We ran WC on MnCo2Ni9 in P4/mmm (at p = 4 GPa) (remark: doubtful) and found that its DOS within ~0.4 eV of E_F is 1.225 states/eV per atom.
We ran r2SCAN meta-GGA on Cr2AsN in Pmmn and found that its number of 3d electrons per chromium atom in filled states is 4.7, its centre of gravity of the occupied Cr 3d states with respect to the Fermi energy is -3.11 eV, its number of 4s electrons per arsenic atom in filled states is 1.6, its centre of gravity of the occupied As 4s states with respect to the Fermi energy is -12.04 eV, its number of 4p electrons per arsenic atom in filled states is 3.7 and its centre of gravity of the occupied As 4p states with respect to the Fermi energy is -3.97 eV.
We ran HSE06 hybrid DFT on Ca2LaSe3 in Immm and found that its lowest zone-center optical phonon frequency (negative if imaginary) is 86.99 cm⁻¹.
We ran r2SCAN meta-GGA on SnWO4 in I41md and found that its real refractive index (193 nm) is 1.675 and its Im(ñ) at 193 nm is 1.082.